DFT results

Crystal & Space group & Method & Average hole effective mass (HSE06) [mₑ] \\
\hline
Ca3CdO4 & Cmmm & HSE06 with spin-orbit coupling where it matters, averaged at 300 K, over all directions & 1.58 \\